First-principles data

crystal & space group & system & theory & remark & result \\
\hline
Sb$_2$Te$_3$ & I4$_1$md & on the lattice of In2Te3 & DFT-PBEsol & - & mean distance to the nearest neighbour 2.957 Å; mean distance from the Sb site to its 4 nearest neighbours 3.015 Å \\
PbTi$_3$O$_7$ (lead titanium oxide) & P2$_1$/m & V$_\text{O}$, site 2e at 0.83 0.25 0.94 & r2SCAN with HSE06 band edges & further charges may be stable & zero phonon line (hole capture at charge 0) 2.51 eV; relaxation energy (hole capture at charge 0) 0.61 eV; mean phonon energy (hole capture at charge 0) 45 meV; lower bound on the Huang Rhys factor (hole capture at charge 0) 13.5; classical barrier to nonradiative capture (hole capture at charge 0) 1.48 eV; emission peak if radiative (hole capture at charge 0) 1.90 eV \\
amorphous HfAl2O5 & - & Nb on Hf's site, mean over sites & DFT-HSE06 & this method missed its lab check; a learned potential made the glass & vertical level above valence band (charge +1 to 0) 4.90 eV; vertical level below conduction band (charge +1 to 0) 0.83 eV; vertical level above valence band (charge 0 to +1) 2.31 eV; vertical level below conduction band (charge 0 to +1) 3.42 eV; vertical level above valence band (charge -1 to 0) 3.18 eV; vertical level below conduction band (charge -1 to 0) 2.55 eV \\
Ti3Ag & P63/mmc & - & DFT-HSE06 & - & density of states within about 0.4 eV of the Fermi level 0.861 states/eV per atom; highest zone-centre vibration of the computed cell 275.4 cm⁻¹ \\